Calculated properties

Compound & Symmetry & Functional & Volume of the unit cell [Å³] & Number of atoms in the cell \\
\hline
Ti9O2N4 & P-3c1, No. 165 & r²SCAN & 333.6 & 30 \\